First-principles data

Calculations on NaLi<sub>2</sub>Ca<sub>6</sub>N<sub>3</sub>Se<sub>3</sub> in C2/m with DFT (PBEsol) (remark: doubtful: it relaxed to a cell whose proportions differ from the given one's by over 8%) yield a unit-cell volume (Z = 2) of 561.4 Å³.